DFT results

Be₄PoTe₃ (#121) / HSE06+D3 / magnetic moment: 0.00 Bohr magnetons per atom
Mn₂GaB₆ (#166) / WC / magnetic moment: 0.54 Bohr magnetons per atom
V₂RuIr (#71) / r2SCAN / magnetic moment: 0.00 Bohr magnetons per atom
Ca₄NiO₅ (#129) / r²SCAN+U / magnetic moment: 0.00 Bohr magnetons per atom